Computed values

formula, space group, method, result
MnCuYTe₃, Cmcm, r²SCAN with spin–orbit coupling, magnetic anisotropy constant 0.43 MJ/m³; magnetic anisotropy energy 0.46 meV per magnetic atom
Fe₂MgP₂, I4/mmm, r2SCAN, field gradient Vzz (P) 3.18 ×10²¹ V/m²; field gradient's asymmetry (P) 0.02
CuZn(110) on top of B-type pentoxide-type Ta₂O₅(110), -, r²SCAN+rVV10, spacing 2.14 Å
HfTaGaC, P-3m1, PBEsol, bulk modulus 176 GPa